Mg₃Ga₂O₆ (magnesium gallium oxide) [R3m], (0001) biaxial strain, ε = -0.8% / DFT-PBEsol / lowest optical phonon at the zone centre (negative if imaginary) 61.06 cm⁻¹ / mean electronic relative permittivity 3.626 / long-wavelength refractive index (mean over directions) 1.904 / birefringence (extraordinary less ordinary index) -0.054
MgHg₃S₂Te₂ [Pm], (001) biaxial strain, ε = +1.6% / DFT-PBEsol / lowest optical phonon at the zone centre (negative if imaginary) 16.76 cm⁻¹
Cs₂MoOF₅ [I4mm] / DFT-PBEsol / lowest optical phonon at the zone centre (negative if imaginary) 40.32 cm⁻¹
In₆Al₂O (indium aluminum oxide) [Fm3̄m], constrained to the Sc₆Al₂O lattice / DFT-PBEsol / lowest optical phonon at the zone centre (negative if imaginary) -50.71 cm⁻¹